Computed values

Task: estimate the r2SCAN+rVV10 result for K3PaTi2Te6 (C2/m).
Answer: spin polarisation of current 100 %

Task: estimate the r2SCAN+U result for RbCr₃F₉ (P6/mmm).
Answer: spin polarisation of current 100 %

Task: estimate the r2SCAN+rVV10 result for CsPuVS4 (P21/m).
Answer: spin polarisation of current 100 %

Task: estimate the r2SCAN meta-GGA result for Sr₂PdAlO₆ (R3̄m).
Answer: spin polarisation of current -100 %

Task: estimate the r2SCAN+rVV10 result for K₃CeU₃Se₈ (R3̄m).
Answer: spin polarisation of current 100 %

Task: estimate the r2SCAN meta-GGA result for Rb₃Sr(BO₃)₂ (P3̄m1).
Answer: spin polarisation of current -100 %

Q: What does r2SCAN meta-GGA give for RbPdNp₂S₄ (Cmcm)?
A: The spin polarisation of current is 73 %.